At the PBEsol level, PtCoZr2Si2 (C2/m, #12) shows a min. optical phonon freq. at Γ (imag. as negative) of 116.7 cm-1.
According to SevenNet-l3i5 (machine-learned potential), SnSe2O6 (P21/c) has a min. optical phonon freq. at Γ (imag. as negative) of 25.85 cm-1.
At the r2SCAN+D3(BJ)-ATM level, Ca3CdO4 (Pmmm) (-0.5% biaxial strain in the (001) plane) shows a min. optical phonon freq. at Γ (imag. as negative) of 112.9 cm-1, an average electronic part of the relative permittivity of 3.923 and a n∞ (orientational average) of 1.981.
At the PBEsol level, GaNiPtHf (F-43m, #216) shows a min. optical phonon freq. at Γ (imag. as negative) of 62.59 cm-1.
At the r2SCAN level, rhombohedral elemental antimony (R-3m, #166) shows a min. optical phonon freq. at Γ (imag. as negative) of 115.0 cm-1.
At the PET-OMAD-S (machine-learned potential) level, Sr4Zn (I4/mmm) shows a min. optical phonon freq. at Γ (imag. as negative) of 42.56 cm-1.
According to PBEsol, lithium monoboride (P63/mmc, #194) has a min. optical phonon freq. at Γ (imag. as negative) of 112.2 cm-1.
At the SevenNet-l3i5 (machine-learned potential) level, Zn5Co2La (Immm, #71) shows a min. optical phonon freq. at Γ (imag. as negative) of 63.63 cm-1.
According to MACE-MPA-0+D3(BJ) (machine-learned potential), NbGaBa2O6 (I4/mmm, #139) (on the lattice of Sr2GaNbO6) has a min. optical phonon freq. at Γ (imag. as negative) of 140.4 cm-1.
According to SevenNet-l3i5 (machine-learned potential), NiPdGe (P4/nmm, #129) has a min. optical phonon freq. at Γ (imag. as negative) of 80.22 cm-1.
According to LDA, stannite CdCu2SiTe4 (I-42m, #121) (+3% biaxial strain in the (110) plane) has a min. optical phonon freq. at Γ (imag. as negative) of 47.85 cm-1.
At the PBEsol level, YCuTe2 (I-42d, #122) shows a min. optical phonon freq. at Γ (imag. as negative) of 33.30 cm-1.
At the LDA level, Pt3Mn (Pm-3m, #221) (on the lattice of MnFe3) shows a min. optical phonon freq. at Γ (imag. as negative) of 241.1 cm-1.
According to r2SCAN, Zn4SSe2Te (Pmm2) has a min. optical phonon freq. at Γ (imag. as negative) of 53.58 cm-1, a Tr(κL)/3 at 300 K of 11.58 W m⁻¹ K⁻¹ and a directionally averaged lattice thermal conductivity at 300 K without isotope scattering of 12.03 W m⁻¹ K⁻¹.
At the PET-MAD-S 1.6 (machine-learned potential) level, SnCu2Mg4Ge (P-6m2, #187) shows a min. optical phonon freq. at Γ (imag. as negative) of 39.24 cm-1.
According to r2SCAN, MgScIrRh (F-43m) has a min. optical phonon freq. at Γ (imag. as negative) of 149.6 cm-1, an electron-phonon coupling strength λ of 0.148 and a mean free path le of conduction electrons at 300 K of 24.80 nm.
At the Stillinger-Weber (force field) level, ordered Hg0.25Zn0.75Se (R3m, #160) shows a min. optical phonon freq. at Γ (imag. as negative) of 39.04 cm-1.
According to SevenNet-l3i5 (machine-learned potential), MoNbTa2C3 (R3m, #160) has a min. optical phonon freq. at Γ (imag. as negative) of 69.02 cm-1.
According to PET-OMAD-S (machine-learned potential), GaZnRhMg (F-43m, #216) has a min. optical phonon freq. at Γ (imag. as negative) of 102.7 cm-1.
According to PET-OMat-S (machine-learned potential), SnAu3CaGe (P-6m2, #187) has a min. optical phonon freq. at Γ (imag. as negative) of -40.65 cm-1.
At the SevenNet-l3i5+D3(BJ) (machine-learned potential) level, Cd2Sn2As2BiSb (C2, #5) (at 1 GPa) (remark: doubtful: it relaxed to a cell whose proportions differ from the given one's by over 8%) shows a min. optical phonon freq. at Γ (imag. as negative) of 27.88 cm-1.
According to PBEsol, Ca2AgAuO4 (C2/m) has a min. optical phonon freq. at Γ (imag. as negative) of 80.27 cm-1.
At the LDA level, Zn4CdTe4S (I-4, #82) shows a min. optical phonon freq. at Γ (imag. as negative) of 58.80 cm-1.
At the MACE-MPA-0 (machine-learned potential) level, AlIn3NP3 (Cm, #8) shows a min. optical phonon freq. at Γ (imag. as negative) of 57.68 cm-1.